DFT results

## C6H3O2NCl2 (P-1)
r2SCAN+rVV10 results
electron density of states mass: 7.0 m_e
effective density of conduction states at 300 K: 4.6e+20 per cm³
distance to the next conduction band: 0.11 eV
hole mass: 6.1 m_e
hole density of states mass: 7.2 m_e
effective density of valence states at 300 K: 4.8e+20 per cm³

## barium aluminum sulfide (BaAl4S7) (Pmn21, #31), hole carriers
r2SCAN + spin-orbit coupling results
highest power factor over relaxation time (300 K): 6.8 ×10¹⁰ W/(m K² s)
highest power factor over relaxation time (600 K): 10 ×10¹⁰ W/(m K² s)
highest power factor over relaxation time (900 K): 11 ×10¹⁰ W/(m K² s)

## Ge2P2S6 (Pc, #7)
r2SCAN+rVV10 results
energy above hull: 19 meV/atom
cohesive energy: 3.66 eV/atom
density: 2.91 g/cm³

## Ag2Zn2AlGaSe6 (P1)
r2SCAN+D4 results
energy of formation: -0.7 eV/atom

## In2Al2AsBi3 (P3m1, #156)
PBEsol results
lowest optical phonon at the zone centre (negative if imaginary): 20.11 cm⁻¹
mean lattice thermal conductivity at 300 K: 2.545 W/(m K)
lattice thermal conductivity across the c axis at 300 K: 2.954 W/(m K)
lattice thermal conductivity along the c axis at 300 K: 1.725 W/(m K)
mean lattice thermal conductivity at 300 K with a single isotope of each element: 2.545 W/(m K)

## ordered Zr0.5Ti0.5Ni (P21/m, #11)
r²SCAN results
elastic constant (C11): 209 GPa
elastic constant (C12): 124 GPa
elastic constant (C13): 127 GPa
elastic constant (C22): 228 GPa
elastic constant (C23): 137 GPa
elastic constant (C33): 184 GPa

## intermetallic La3YCu4 (P4/mmm, #123)
r²SCAN results
mean Bader basin volume (La): 24.0 Å³
mean Bader basin volume (Y): 16.8 Å³
mean Bader basin volume (Cu): 24.4 Å³

## Y4TiO4Se4 (C2/m)
r²SCAN results
electron mass (along b): 0.22 m_e
electron mass (at 10° from the normal to the bc plane): 2.2 m_e
electron mass (at 10° from c): 18 m_e

## Cd5S2Se3 (C2)
r2SCAN+rVV10 results
calculated band gap: 1.2 eV

## CaPd2SiAs (Fmm2, #42)
HSE06 results
calculated band gap: 0.0 eV

## Y8P3OSe4 (R-3m, #166)
r²SCAN results
nearest neighbours (Y–O): 2.63 Å
nearest neighbours (Y–P): 2.73 Å
nearest neighbours (Y–Se): 2.91 Å

## barium iron oxide (Ba2Fe6O11) (C2, #5)
HSE06 results
calculated band gap: 4.2 eV

## ScNbInC (P-3m1)
r²SCAN results
elastic constant C33: 224.8 GPa
elastic constant C44: 75.66 GPa
Poisson's ratio (Hill average): 0.232
longitudinal speed of sound in a polycrystal: 5.944 km/s
transverse speed of sound in a polycrystal: 3.513 km/s
elastic Debye temperature: 450.3 K

## CN (Pnnm, #58), -4.5% (010) biaxial strain
optB88-vdW results
energy relative to the unstrained cell: 82.54 meV/atom
mean in-plane stress, positive in tension: -48.11 GPa

## AuSbS3 (P21/c, #14)
r2SCAN+rVV10 results
distance to the next valence band: 0.01 eV

## NbPd3/c-BN (001) Schottky junction
r2SCAN with HSE06 band edges results
remark: this method failed its lab check
electron barrier: 3.01 eV
hole barrier: 2.77 eV